Calculated properties

Compound	Symmetry	Functional	Result
Ta4Si3Ge	Pmmm	DFT-PBEsol	unit cell volume 125.3 Å³; number of formula units Z 1; volume per atom 15.66 Å³
alpha-VIr	Cmmm	DFT-PBEsol	unit cell volume 106.9 Å³; number of atoms in the cell 8; volume per atom 13.37 Å³
SnGeO4	P2_1/c	MACE-MPA-0 (machine-learned potential)	unit cell volume (12 atoms) 133.1 Å³
SnHgLi2SeTe3	Cm	MACE-MPA-0 (machine-learned potential)	unit cell volume (16 atoms) 512.3 Å³
GaS	R-3m	r2SCAN+rVV10	unit cell volume (hexagonal axes, Z = 6) 259.3 Å³; volume per atom 21.61 Å³
SnNa2GeBr6	R3	r2SCAN+rVV10	unit cell volume (hexagonal axes) 959.1 Å³; number of formula units Z 3; volume per atom 31.97 Å³
TbSeS	P2_1/c	DFT (r2SCAN)	unit cell volume (Z = 4) 260.0 Å³
MnCo	Pm-3m	r2SCAN+rVV10	unit cell volume 22.72 Å³; number of formula units Z 1
GaIn4P4Sb	Imm2	DFT-PBEsol	unit cell volume (20 atoms) 517.9 Å³
VAg3S2Se2	Cmm2	DFT-PBEsol	unit cell volume 419.4 Å³; number of atoms in the cell 16
GeZr6C6Sn	R3m	MACE-MPA-0 (machine-learned potential)	unit cell volume (hexagonal axes) 740.3 Å³; number of atoms in the cell 42
LaYIn2S6	Pmn21	DFT-PBEsol	unit cell volume (20 atoms) 442.3 Å³; volume per atom 22.12 Å³
Pd5Cu	P4/mmm	DFT-PBEsol	unit cell volume (Z = 1) 84.14 Å³
CuAuBr4	P42/m	r2SCAN+rVV10	unit cell volume (Z = 2) 349.6 Å³
Cs2GeI2Br4	I4/mmm	HSEsol	unit cell volume (54 atoms) 1979 Å³
FeGa5	I4/mcm	DFT (r2SCAN)	unit cell volume (24 atoms) 383.8 Å³
FeSi-type RuSi	-	DFT-PBEsol	unit cell volume (8 atoms) 104.5 Å³
IrSbS	Pmn2_1	DFT (r2SCAN)	unit cell volume (Z = 2) 116.4 Å³; volume per atom 19.40 Å³
AuNi2	P-3	DFT (r2SCAN)	unit cell volume 236.3 Å³; number of formula units Z 6; volume per atom 13.13 Å³
K3TeF	Pm-3m	PBE+D3(BJ)	unit cell volume 143.4 Å³; number of atoms in the cell 5
MoNbN2	P-3m1	DFT-PBEsol	unit cell volume 40.73 Å³; number of atoms in the cell 4
Nb3HfN4	Pm-3m	DFT-PBEsol	unit cell volume (Z = 1) 85.57 Å³; volume per atom 10.70 Å³
CaSr2Sb2	Cmc2_1	DFT-PBEsol	unit cell volume (20 atoms) 719.9 Å³
Ru2As3P	Pm	PET-OMAD-S (machine-learned potential)	unit cell volume 96.15 Å³; number of formula units Z 1